formula & space group & system & theory & result \\
\hline
Y3ScO6 & Ia-3 & neutral O vacancy, O-rich & r²SCAN & unrelaxed formation energy 7.06 eV; change of net moment 0.0 μB \\
Hf$_{3}$GeO$_{8}$ & P-43m & - & r²SCAN & density 9.57 g/cm³; energy above competing phases 13 meV/atom; cohesive energy 7.11 eV/atom \\
PdInSn2 & P21/m & 119Sn Mössbauer spectrum & r²SCAN & isomer shift against CaSnO3 or SnO2 (Sn) 2.46 mm/s; quadrupole splitting (Sn) 0.54 mm/s; field gradient Vzz (Sn) -5.71 ×10²¹ V/m²; field gradient's asymmetry (Sn) 0.96 \\
NaGdFeH6 & F-43m & - & r²SCAN & energy above hull 0.0 meV/atom; cohesive energy 3.13 eV/atom; density 5.02 g/cm³ \\